r2SCAN+U shifted to the HSE06 gap gives ScTi2VO6 [P1] a refractive index at long wavelengths of 2.50, an electronic permittivity of 6.25, a refractive index at 589 nm of 3.22, a birefringence at long wavelengths of 0.111, a birefringence at 589 nm of 0.259 and an onset of direct absorption at 1 per μm of 1.85 eV.